Simulation summary

Nb3Fe8Ni (R3m) / r2SCAN with spin–orbit coupling / spin magnetisation: 1.22 T
Hf3Fe2In3 (P-62m) / r2SCAN with spin–orbit coupling / spin magnetisation: 0.19 T